DFT results

Tl2SrMnF6 (space group Pmmn) | r2SCAN+U | magnetisation 0.32 T
Cs3Li2CeBr8 (space group P-3m1) | r2SCAN+U | magnetisation 0.021 T
ScMg2Zn3 (space group P4/mmm) | r²SCAN | magnetisation 0.040 T | spin polarisation at Fermi level 19 %
FePd4Cu3 (space group C2/m) | r²SCAN | magnetisation 0.43 T | spin polarisation at Fermi level -35 %
VFe5Al4 (space group P4/mmm) | r²SCAN | magnetisation 0.25 T | spin polarisation at Fermi level -48 %
Na3Sc3CrTe8 (space group R-3m) | r2SCAN+rVV10 | magnetisation 0.068 T | spin polarisation at Fermi level 16 %
LaCoHf2N4 (space group Cmcm) | r²SCAN | magnetisation 0.23 T | spin polarisation at Fermi level -80 %
Co2NiRh (space group I4/mmm) | r²SCAN | magnetisation 1.42 T | spin polarisation at Fermi level -57 %
Ni4P3S5 (space group R3) | r²SCAN | magnetisation 0.075 T | spin polarisation at Fermi level -28 %
NbCr (space group Pm-3m) | r²SCAN | magnetisation 0.30 T | spin polarisation at Fermi level -70 %
Ba3CuAu (space group C2/m) | r2SCAN+rVV10 | magnetisation 0.013 T | spin polarisation at Fermi level -3 %
C12H10CuN4O4 (space group P21/c) | r2SCAN+rVV10 | magnetisation 0.039 T
KHg2Np3Cl12 (space group C2/m) | r2SCAN+U | magnetisation 0.14 T
Ti2MnRu (space group Fm-3m) | r²SCAN | magnetisation 0.13 T | spin polarisation at Fermi level -70 %
C11H17CoNO7S2 (space group C2/c) | r2SCAN+rVV10 | magnetisation 0.091 T
Ni3Zn (space group I4/mmm) | r²SCAN | magnetisation 0.41 T | spin polarisation at Fermi level -62 %
Cs2MoBrCl6 (space group P-1) | r2SCAN+U+rVV10 | magnetisation 0.037 T
Sr7GdMn8Se8O48 (space group P1) | r2SCAN+U (remark: the magnetic order is undecided) | magnetisation 0.10 T
Ni5Rh2Cu (space group I4/mmm) | r²SCAN | magnetisation 0.69 T | spin polarisation at Fermi level -56 %
RbNpO2(CO3) (space group Pmn21) | r²SCAN | magnetisation 0.16 T
Y3AmS6 (space group P21/m) | r²SCAN | magnetisation 0.30 T
Li2ScNpSe4 (space group P2/m) | r²SCAN | magnetisation 0.26 T
Rb6GeF12 (space group R-3) | r²SCAN | magnetisation 0.058 T | spin polarisation at Fermi level -100 %
MnPdSi (space group Pnma) | r²SCAN | magnetisation 0.90 T | spin polarisation at Fermi level -14 %
Ca3ScSe4 (space group Cmmm) | r²SCAN | magnetisation 0.009 T | spin polarisation at Fermi level 9 %
RbNpS3 (space group Pm-3m) | r2SCAN+rVV10 | magnetisation 0.17 T | spin polarisation at Fermi level 100 %
MnNi3Rh4 (space group Pmma) | r²SCAN | magnetisation 0.59 T | spin polarisation at Fermi level -43 %
Sr2NiSbO6 (space group I4/m) | r2SCAN+U | magnetisation 0.096 T
Cs2CaPuBr6 (space group Fm-3m) | r2SCAN+rVV10 | magnetisation 0.18 T
Hf2MnCo6 (space group Fmmm) | r²SCAN | magnetisation 1.10 T | spin polarisation at Fermi level -42 %
NiRh4 (space group R-3m) | r²SCAN | magnetisation 0.21 T | spin polarisation at Fermi level -19 %
LaMoF6 (space group C2/m) | r2SCAN+U | magnetisation 0.31 T